With PBEsol+DMFT, we obtain for Hf1 In1 Pt1 Rh1 (F-43m, #216) a Sommerfeld coefficient γ of 5.420 mJ/(mol K²).
With PBEsol+DMFT, we obtain for La1 O3 Ti1 (C2/m, #12) a Sommerfeld coefficient γ of 3.935 mJ/(mol K²).
With r²SCAN+rVV10, we obtain for Al1 P1 S4 (P-42c, #112) a molar heat capacity at constant volume at 50 K of 33.6 J/(mol K), a molar heat capacity at constant volume at 100 K of 63.0 J/(mol K), a molar heat capacity at constant volume at 200 K of 102.6 J/(mol K), a molar heat capacity at constant volume at 298 K of 123.0 J/(mol K), a molar heat capacity at constant volume at 600 K of 141.6 J/(mol K) and a molar heat capacity at constant volume at 1000 K of 146.4 J/(mol K).
With DFT (r2SCAN), we obtain for Ca2 Rh1 (Fm-3m, #225) a molar heat capacity at constant volume at 50 K of 32.1 J/(mol K), a molar heat capacity at constant volume at 100 K of 56.7 J/(mol K), a molar heat capacity at constant volume at 200 K of 69.3 J/(mol K), a molar heat capacity at constant volume at 298 K of 72.3 J/(mol K), a molar heat capacity at constant volume at 600 K of 74.1 J/(mol K) and a molar heat capacity at constant volume at 1000 K of 74.7 J/(mol K).
Calculations on NbW5 (Cmmm) with DFT (r2SCAN) yield an energy above hull (E<sub>hull</sub>) of 0.0 meV/atom, an atomisation energy per atom of 7.76 eV/atom, a density of states at the Fermi energy of 0.37 per eV per atom, a γ<sub>band</sub> of 5.22 mJ/(mol K²), a mass per unit volume of 17.3 g cm⁻³ and a spin-orbit-corrected formation energy per atom of -0.043 eV/atom.
Calculations on Nb1 Se5 W1 (P2<sub>1</sub>/m, #11) with PBEsol+DMFT yield a Sommerfeld coefficient γ of 3.045 mJ/(mol K²).
Calculations on the (10-10) surface of ZrCoC (P-62m) (15.4 Å film) with PBEsol+DMFT yield a Sommerfeld coefficient γ of 11.979 mJ/(mol K²).
With DFT (r2SCAN), we obtain for Co4 Fe1 Ga2 Mn1 (R-3m, #166) an energy above hull (E<sub>hull</sub>) of 0.0 meV/atom, an atomisation energy per atom of 4.30 eV/atom, a density of states at the Fermi energy of 0.58 per eV per atom, a γ<sub>band</sub> of 10.96 mJ/(mol K²) and a mass per unit volume of 8.82 g cm⁻³.